Compound, Symmetry, Theory, Remark, Result
CdI2-type HfTe₂, -, r2SCAN, -, unit cell volume (3 atoms) 97.59 Å³
Ca₂O₆SnTi, #25, rigid-ion Morse (force field), doubtful, unit cell volume (10 atoms) 121.9 Å³
Ag₃RhSc₄, #123, r2SCAN+rVV10, -, unit cell volume 150.4 Å³; number of atoms in the cell 8
O₅Sc₂SeSr₃, #123, r2SCAN, -, unit cell volume (Z = 1) 182.7 Å³
GaSc₃Si, #221, rev-vdW-DF2, -, unit cell volume (5 atoms) 120.7 Å³; volume per atom 24.15 Å³
C₃Nb₄V₂, #12, r2SCAN, -, unit cell volume (18 atoms) 236.0 Å³
NiSi₈Ti₇, #6, PBEsol, -, unit cell volume 227.2 Å³; number of formula units Z 1
K₇Rb₅Se₆, #38, r2SCAN+rVV10, -, unit cell volume (36 atoms) 1281 Å³
LaTe₃, #63, r2SCAN+rVV10, -, unit cell volume 517.3 Å³; number of formula units Z 4
Br₂Ni₃O₆Te₂, #166, r2SCAN+rVV10, -, "unit cell volume (hexagonal axes, 39 atoms) 657.2 Å³; volume per atom 16.85 Å³"
Al₃GaInSb₅, #8, PET-MAD-S 1.6 (machine-learned potential), -, unit cell volume (20 atoms) 608.1 Å³; volume per atom 30.41 Å³
chalcopyrite CuGaTe₂, -, HSE06, -, unit cell volume (16 atoms) 442.4 Å³; volume per atom 27.65 Å³